compound & space group & method & remark & result \\
\hline
ZnIn2Te4 & I-4 & HSE06 with spin–orbit coupling & - & undoped carriers of each sign (900 K) 4e+15 per cm³ \\
ScAuGe & P63mc & HSE06 with spin–orbit coupling & - & undoped carriers of each sign (300 K) 1.6e+20 per cm³; undoped carriers of each sign (600 K) 2.1e+20 per cm³; undoped carriers of each sign (900 K) 2.8e+20 per cm³ \\
BiAlPd$_2$Hf$_2$ & I-42d & r²SCAN with spin–orbit coupling & The undoped crystal's own electrons and holes change the coefficient by 10 μV/K or more up to 10¹⁹ per cm³ at 600 K and up to 10²⁰ at 900 K, and the second set's often at heavier doping and lower temperature too. Those values, of which some even have their sign reversed, hang on the gap, and on giving electrons and holes the same relaxation time. HSE06 gives these bands a gap of 0.56 eV & undoped carriers of each sign (300 K) 6e+15 per cm³; undoped carriers of each sign (600 K) 1.6e+18 per cm³; undoped carriers of each sign (900 K) 1.5e+19 per cm³ \\
Na5NpO6 & C2/m & r²SCAN with spin–orbit coupling & The undoped crystal's own electrons and holes change the coefficient by 10 μV/K or more up to 10¹⁹ per cm³ at 900 K, and the second set's often at heavier doping and lower temperature too. Those values hang on the gap, and on giving electrons and holes the same relaxation time. r2SCAN usually makes a gap too narrow. HSE06 gives these bands a gap of 2.94 eV; The holes are so heavy that they may hop rather than move in bands, which the calculation assumes & undoped carriers of each sign (600 K) 6.2e+16 per cm³; undoped carriers of each sign (900 K) 3.8e+18 per cm³ \\
CdP$_4$ & P2$_1$/c & r²SCAN with spin–orbit coupling & The undoped crystal's own electrons and holes change the coefficient by 10 μV/K or more up to 10¹⁹ per cm³ at 900 K, and the second set's often at heavier doping and lower temperature too. Those values hang on the gap, and on giving electrons and holes the same relaxation time. r2SCAN usually makes a gap too narrow. HSE06 gives these bands a gap of 1.03 eV & undoped carriers of each sign (300 K) 6.4e+13 per cm³; undoped carriers of each sign (600 K) 9e+16 per cm³; undoped carriers of each sign (900 K) 1.6e+18 per cm³ \\
In$_2$Ca$_3$As$_4$ & Pnnm & HSE06 with spin–orbit coupling & - & undoped carriers of each sign (600 K) 2.4e+15 per cm³; undoped carriers of each sign (900 K) 9.5e+16 per cm³ \\
La5GaTe8 & I-4 & r²SCAN with spin–orbit coupling & The undoped crystal's own electrons and holes change the coefficient by 10 μV/K or more up to 10¹⁸ per cm³ at 900 K, and the second set's often at heavier doping and lower temperature too. Those values hang on the gap, and on giving electrons and holes the same relaxation time. r2SCAN usually makes a gap too narrow. HSE06 gives these bands a gap of 1.38 eV & undoped carriers of each sign (600 K) 1.5e+15 per cm³; undoped carriers of each sign (900 K) 1.5e+17 per cm³ \\
SnMgTe$_2$ & R-3m & HSE06 with spin–orbit coupling & - & undoped carriers of each sign (300 K) 7.8e+18 per cm³; undoped carriers of each sign (600 K) 1.9e+19 per cm³; undoped carriers of each sign (900 K) 3.6e+19 per cm³ \\
CuInS2 & R3m & r²SCAN with spin–orbit coupling & The undoped crystal's own electrons and holes change the coefficient by 10 μV/K or more up to 10²⁰ per cm³ at 300 K, up to 10²⁰ at 600 K and up to 10²¹ at 900 K, and the second set's often at heavier doping and lower temperature too. Those values, of which some even have their sign reversed, hang on the overlap, and on giving electrons and holes the same relaxation time. r2SCAN can close a real gap. HSE06 gives these bands a gap of 0.02 eV & undoped carriers of each sign (300 K) 7.4e+19 per cm³; undoped carriers of each sign (600 K) 1.4e+20 per cm³; undoped carriers of each sign (900 K) 2.1e+20 per cm³ \\